DFT results

Formula  Symmetry  Functional  Remark  Result
Ga₃TeSe₂  Cm  r2SCAN+D3(BJ)  -  volume of the unit cell 639.4 Å³; number of formula units Z 4
fluorite-type LuH₂  Fm3̄m  AM05  -  cell volume (12 atoms) 122.9 Å³; volume per atom 10.24 Å³
CuIn  C2/m  r2SCAN meta-GGA  -  unit-cell volume (Z = 10) 345.4 Å³
Ca₂Sb₂O₇  C2/m  DFT-LDA  -  cell volume V 343.8 Å³; number of atoms in the cell 22
TlBaBiSnTe₅  Cmc2₁  r2SCAN+rVV10  -  unit-cell volume (36 atoms) 1302 Å³
CdPb₂SSe₂  Cmc2₁  PET-MAD-S 1.6 (machine-learned potential)  -  unit cell volume 677.7 Å³; number of formula units Z 4
ordered Sn₀.₂₅Si₀.₇₅Te₂  C2  N12  -  cell volume V 847.9 Å³; number of atoms in the cell 24
La₄Ni₃Sn₄  R3  r2SCAN meta-GGA  -  cell volume V (hexagonal axes) 826.6 Å³; number of formula units Z 3
WCu₃Al₄  Cmmm  DFT (PBEsol)  -  unit-cell volume 215.1 Å³; number of formula units Z 2; volume per atom 13.45 Å³
ordered NaBr₀.₅I₀.₅  Imma  HSE06 hybrid DFT  -  cell volume (32 atoms) 972.6 Å³
SrPt₃P  Cmcm  r2SCAN meta-GGA  -  unit cell volume (Z = 4) 368.0 Å³; volume per atom 18.40 Å³
TaOsSb  F4̄3m  r2SCAN meta-GGA  -  unit cell volume 237.6 Å³; number of atoms in the cell 12
BaScAlO4  Imma  r2SCAN meta-GGA  -  conventional cell volume 381.5 Å³; number of atoms in the cell 28
tetragonal beta-Bi₂O₃  -  MS2  -  volume of the unit cell (Z = 4) 336.3 Å³; volume per atom 16.82 Å³
Ca₃SnO  R3̄m  HSE06 hybrid DFT  -  volume of the unit cell (hexagonal axes, 45 atoms) 1035 Å³
Sc₂Si₂O₇  P1̄  r2SCAN meta-GGA  -  unit cell volume 499.8 Å³; number of formula units Z 4
SiO₂  C222₁  PET-MAD-S 1.6 (machine-learned potential)  -  unit cell volume 355.7 Å³; number of formula units Z 8
Zr₄NbZn₃  Im3̄m  r2SCAN meta-GGA  -  cell volume V (Z = 2) 302.1 Å³
MgMn₂O₄  R3m  DFT (PBEsol)  not the ground state  unit cell volume (hexagonal axes) 421.2 Å³; number of formula units Z 6; volume per atom 10.03 Å³
α-Li₃N  -  BLYP  -  unit-cell volume (4 atoms) 44.70 Å³
La₃Te₄  I4̄3d  HSE06 hybrid DFT  -  unit cell volume (28 atoms) 893.5 Å³
Zr₃ScV₄Ge₄  I4mm  r2SCAN+D3(BJ)-ATM  -  volume of the conventional unit cell 400.4 Å³; number of atoms in the cell 24; volume per atom 16.68 Å³
CuMoF₆  R3̄  DFT (PBEsol)  -  volume of the conventional unit cell (hexagonal axes, Z = 3) 312.9 Å³
TaV₃O₁₀  P1  DFT (PBEsol)  -  unit cell volume (14 atoms) 150.6 Å³; volume per atom 10.76 Å³